MnIn2TiO6 in R3 by r2SCAN+U and HSE06 → largest thickness-shear coupling k² 8.2 %, maximum e_31,f 1.17 C/m², maximum harvesting FOM (e_31,f)²/(ε_0ε_r) 8.5 GPa
LiBeP in P-6m2 by PET-MAD-S 1.6 (machine-learned potential) → formation energy per atom -0.59 eV/atom
ErMnGe in Pnma by r2SCAN → formation energy per atom -0.71 eV/atom
Fr4Sr3CaBi4 in Pm by r2SCAN+rVV10 → atomic volume 45.1 Å³ per atom
ScCr2HfS6 in R3 by r2SCAN → Cr spin moment magnitude (with SOC) 3.14 μB, net spin moment with SOC 7.00 μB per formula unit
2H-WS2, W vacancy defect by r2SCAN+rVV10 with HSE06 band edges → number of unpaired electrons per defect of charge 0 0.00, number of unpaired electrons per defect of charge -1 1, number of unpaired electrons per defect of charge -2 2
In25.5Ge8.6Zn5.1O60.7 glass by r2SCAN+rVV10 (remark: a learned potential made the glass) → minimum thermal conductivity at 300 K (Cahill-Pohl model) 0.90 W/m-K, high-temperature amorphous limit of thermal conductivity (Cahill–Pohl) 1.0 W/m-K, P-wave velocity V_P 4.98 km s⁻¹, transverse elastic wave velocity 2.49 km s⁻¹
Co5CuGa4 in P4/mmm, (110) surface plane, 4.0 Å film by HSE12s → calculated energy gap 0.00 eV